Cr3N (P6322), -4.5% biaxial strain in the (0001) plane, other dimensions held / LDA / theoretical energy band gap 0.00 eV
interface of InₓGa₁₋ₓAs (x = 0.75) with In₀.₆₈₇₅Ga₀.₃₁₂₅As₀.₈₇₅P₀.₁₂₅, strained to InP (001) / HSE06 + spin-orbit coupling / barrier height for electrons going from In₀.₇₅Ga₀.₂₅As to In₀.₆₈₇₅Ga₀.₃₁₂₅As₀.₈₇₅P₀.₁₂₅ 0.074 eV / barrier height for holes going from In₀.₇₅Ga₀.₂₅As to In₀.₆₈₇₅Ga₀.₃₁₂₅As₀.₈₇₅P₀.₁₂₅ 0.072 eV / theoretical band gap of In₀.₇₅Ga₀.₂₅As 0.448 eV / theoretical band gap of In₀.₆₈₇₅Ga₀.₃₁₂₅As₀.₈₇₅P₀.₁₂₅ 0.594 eV